Computed values

CdZnSSe (space group Pmn2_1) by DFT-PBEsol -> cell volume 187.6 Å³, number of formula units Z 2
EuZnAlP2 (space group P2_1/m) by SevenNet-0 (machine-learned potential) -> cell volume (Z = 2) 202.6 Å³
AuAl31As31I (space group R3m) by r2SCANh -> cell volume (hexagonal axes) 4426 Å³, number of formula units Z 3
Fe10SnSi (space group C2/m) by DFT-PBEsol -> cell volume 276.5 Å³, number of formula units Z 2
NbIrAgPt (space group Pmmm) by HSE03 -> cell volume (Z = 1) 62.81 Å³
Ca2CuAgTe2F2 (space group P-4m2) by PET-MAD-S 1.6+D3(BJ) (machine-learned potential) -> cell volume (Z = 1) 156.8 Å³
Zr5Sn4 (space group P63/mcm) by DFT-PBEsol -> cell volume (18 atoms) 389.8 Å³
InAl3As4 (space group Cm) by MACE-MPA-0 (machine-learned potential) -> cell volume (16 atoms) 395.5 Å³, volume per atom 24.72 Å³